Computed values

When YbCo2 (Fd-3m) is calculated with DFT (PBEsol), the 300 K current-weighted mean free path of conduction electrons is 18 nm and the transport spin polarization P (majority minus minority) is 87 %.